Computed values

trinickel silicide (Ni$_{3}$Si) (Pm-3m) by HSEsol -> unit cell volume 40.40 Å³, number of atoms in the cell 4, volume per atom 10.10 Å³
3C-silicon carbide by PBE -> unit cell volume 84.01 Å³, number of formula units Z 4
Ta$_{3}$CuAu$_{2}$Zn$_{6}$ (Cmmm) by SevenNet-0 (machine-learned potential) -> conventional cell volume 375.6 Å³, number of atoms in the cell 24, volume per atom 15.65 Å³
Pd4Se (P-421c) by PET-OMAD-S (machine-learned potential) -> volume of the unit cell 153.6 Å³, number of atoms in the cell 10
NaBaP$_{3}$O$_{9}$ (P2$_{1}$2$_{1}$2$_{1}$) by BEEF-vdW -> cell volume V (Z = 4) 827.1 Å³
TiSn$_{2}$GeO$_{8}$ (Cmm2) by LDA -> conventional cell volume 256.7 Å³, number of atoms in the cell 24
Sr$_{2}$CP$_{2}$Cl$_{2}$ (C2/m) by PBE -> unit cell volume 386.8 Å³, number of atoms in the cell 14
TiTa$_{4}$ (R-3m) by r2SCAN -> unit cell volume (hexagonal axes, Z = 3) 267.3 Å³, volume per atom 17.82 Å³
sulphur (S) (Pm-3m) by vdW-DF-cx -> unit cell volume 17.06 Å³, number of atoms in the cell 1, volume per atom 17.06 Å³
cubic perovskite potassium tantalum oxide by WC -> unit-cell volume (Z = 1) 63.51 Å³
TiSi2O6 (C2) by vdW-DF-C09 -> conventional cell volume 233.1 Å³, number of atoms in the cell 18
Mg$_{2}$Pd$_{6}$BP (P-1) by r2SCAN -> cell volume (Z = 1) 150.4 Å³
Nb$_{4}$W$_{3}$ (R-3m) by r2SCAN -> cell volume V (hexagonal axes) 354.9 Å³, number of formula units Z 3
RuPd2Ni3GeSi2 (Amm2) by OFR2 -> cell volume 224.9 Å³, number of atoms in the cell 18
WZn$_{3}$As$_{4}$ (P-1) by r2SCAN+rVV10 -> volume of the conventional unit cell 1182 Å³, number of atoms in the cell 64, volume per atom 18.47 Å³
Sr$_{2}$SnS$_{4}$ (P2$_{1}$/c) by r2SCAN+rVV10 -> unit cell volume 727.7 Å³, number of formula units Z 4, volume per atom 25.99 Å³
LiMgGaO$_{3}$ (Imm2) by LDA -> conventional cell volume 104.2 Å³, number of atoms in the cell 12
RbCrS2O8 (P-3) by r2SCAN -> conventional cell volume 165.9 Å³, number of formula units Z 1
Hf$_{6}$PtSn (P-3) by r2SCAN -> unit-cell volume (Z = 3) 490.2 Å³, volume per atom 20.43 Å³
Fe$_{2}$GaV (Fm-3m) by HISS -> unit cell volume 177.0 Å³, number of formula units Z 4
Mo2Ti2CN3 (P3m1) by MACE-MPA-0 (machine-learned potential) -> unit cell volume 80.52 Å³, number of formula units Z 1
CsAuSe (Cmcm) by PBE -> volume of the unit cell (12 atoms) 474.4 Å³
AlBN$_{2}$ (P-4m2) by optB88-vdW -> cell volume V (Z = 1) 32.71 Å³
CoPt (Pm-3m) by MACE-MPA-0 (machine-learned potential) -> conventional cell volume (Z = 1) 27.42 Å³, volume per atom 13.71 Å³
GeSnC (I41md) by PBEsol (remark: doubtful: it relaxed to a cell whose proportions differ from the given one's by over 8%) -> volume of the unit cell (12 atoms) 219.1 Å³
Ca$_{2}$IrAlO$_{6}$ (C2/m) by PBEsol (remark: doubtful) -> unit-cell volume (20 atoms) 215.0 Å³
Sc$_{4}$As$_{3}$Te (Cmmm) by r2SCAN+rVV10 -> volume of the unit cell 343.0 Å³, number of formula units Z 2, volume per atom 21.44 Å³
rhombohedral cadmium metastannate by PBE+D3(BJ) -> volume of the unit cell (hexagonal axes, Z = 6) 397.1 Å³
ilmenite-type zinc metasilicate by HSE06+D3 -> cell volume (hexagonal axes) 263.1 Å³, number of formula units Z 6
MgO (Fm-3m) by PBEsol -> cell volume 74.60 Å³, number of formula units Z 4
AgCd$_{2}$InO$_{4}$ (I-42m) by SevenNet-0+D3(BJ) (machine-learned potential) -> unit cell volume 266.7 Å³, number of formula units Z 2, volume per atom 16.67 Å³
BaLaZnIn$_{3}$ (P3m1) by HSE12 -> unit-cell volume (6 atoms) 179.4 Å³, volume per atom 29.90 Å³